Simulation summary

Formula  Space group  Method  Remark  Result
MoRb2OCl5  I4mm  HLE17  other calculations of this phase find no net moment  total spin moment per formula unit 1.00 μB
L11 NiCu  R-3m  GGA-PBE  doubtful  net magnetic moment 0.15 μB per formula unit
IrHfB  Pnma  r²SCAN  -  total magnetic moment 0.00 μB per formula unit
Al2ReMoGe2  P4mm  r²SCAN  -  total spin moment 0.00 μB/formula unit
MnCu2SiTe4  I-42m  r²SCAN  -  magnetic moment 0.00 μB/formula unit
wurtzite-derived Mg2SbN3  -  HSE  -  net moment 0.00 μB per formula unit
Fe2CaTe4  Imma  AM05  -  net magnetic moment per formula unit 0.00 μB
LiBC  I4/mcm  HSE  -  total magnetic moment 0.00 μB/formula unit
OsMoB4  Pmma  r²SCAN  -  total spin moment 0.00 μB/formula unit
In2Ni5Co  I4/mmm  HISS  doubtful: the cell isn't fully relaxed; another spin order may be lower  magnetic moment per formula unit 6.45 μB
MnFrBr3  P63/mmc  HSE  not the ground state  total spin moment 5.0 μB per formula unit
keatite (SiO2)  P43212  r2SCAN+rVV10  -  net magnetic moment per formula unit 0.00 μB